Computed values

| Compound | Symmetry | System | Theory | Remark | Result | experimental value |
|---|---|---|---|---|---|---|
| ordered Mg0.5Zn0.5Se | P3m1, No. 156 | Li at the Mg position (LiMg) | r2SCAN+rVV10 with HSE06 band edges | further charges may be stable | (-/0) thermodynamic transition level above the valence band edge 0.56 eV; (-/0) thermodynamic transition level below the conduction band edge 2.22 eV | - |
| ordered Ga0.25Al0.75Sb | P-43m, No. 215 | Mg at the Al position (MgAl) | HSE06 | - | (-/0) thermodynamic transition level above the valence band edge 0.04 eV; (-/0) thermodynamic transition level below the conduction band edge 1.08 eV | - |
| spinel ZnGa2O4 | - | Al at the Zn position (AlZn) | HSE06 | further charges may be stable | (0/+) thermodynamic transition level above the valence band edge 4.37 eV; (0/+) thermodynamic transition level below the conduction band edge 0.03 eV | - |
| Ba3Sr4O7 | Immm, No. 71 | La at the Sr position (LaSr), on the 4i (0, 0, 0.43) site | r2SCAN with HSE06 band edges | - | (0/+) thermodynamic transition level above the valence band edge 3.85 eV; (0/+) thermodynamic transition level below the conduction band edge 0.00 eV | - |
| orthorhombic SrBi2Nb2O9 | - | H interstitial defect (H_i) | r2SCAN with HSE06 band edges | - | (0/+) thermodynamic transition level above the valence band edge 3.39 eV; (0/+) thermodynamic transition level below the conduction band edge 0.25 eV | - |
| SnTa2O6 | C2/c | O vacancy, site 8f at 0.07 0.08 0.59 | r2SCAN with HSE06 band edges | further charges may be stable | (+/2+) thermodynamic transition level above the valence band edge 1.76 eV; (+/2+) thermodynamic transition level below the conduction band edge 1.28 eV; (0/+) thermodynamic transition level above the valence band edge 1.85 eV; (0/+) thermodynamic transition level below the conduction band edge 1.19 eV | - |
| In(NO3)3 | Cc | O vacancy | DD-RSH-CAM | further charges may be stable | (0/+) thermodynamic transition level above the valence band edge 3.20 eV; (0/+) thermodynamic transition level below the conduction band edge 5.91 eV | - |
| 6H-SiC | P63mc, No. 186 | B at the Si position (BSi), Wyck. 2b, frac. coords. 1/3 2/3 0.17 | r2SCAN with HSE06 band edges | further charges may be stable | (-/0) thermodynamic transition level above the valence band edge 0.42 eV; (-/0) thermodynamic transition level below the conduction band edge 2.50 eV | SiC (6H, P63mc): defect level above the valence band 0.39 eV (for B, acceptor, thermal ionisation), defect level above the valence band 700 meV (for B, acceptor) |
| Ag4HgGe2S7 | Cc, No. 9 | Ag-on-Hg antisite defect (AgHg) | r2SCAN with HSE06 band edges | - | (-/0) thermodynamic transition level above the valence band edge 0.09 eV; (-/0) thermodynamic transition level below the conduction band edge 1.53 eV | - |
| Cu2In2SeS3 | C2, No. 5 | N at the S position (NS), Wyckoff position 2b at (0, 0.21, 0.5) | r2SCAN with HSE06 band edges | - | (-/0) thermodynamic transition level above the valence band edge 0.18 eV; (-/0) thermodynamic transition level below the conduction band edge 0.91 eV | - |
| La4Al2O9 | P21/c, No. 14 | O self-interstitial (O_i) | r2SCAN with HSE06 band edges | further charges may be stable | (2-/0) thermodynamic transition level above the valence band edge 2.52 eV; (2-/0) thermodynamic transition level below the conduction band edge 3.19 eV | - |
| moganite (SiO2) | - | N at the O position (NO), 8f site, fractional coordinates 0.21, 0.43, 0.69 | HSE06 | - | (0/+) thermodynamic transition level above the valence band edge 1.26 eV; (0/+) thermodynamic transition level below the conduction band edge 6.52 eV; (-/0) thermodynamic transition level above the valence band edge 3.68 eV; (-/0) thermodynamic transition level below the conduction band edge 4.09 eV | - |